{"compound": "PtSi2", "space_group": "Cmce, #64", "method": "rev-vdW-DF2", "formation energy [eV/atom]": -0.41}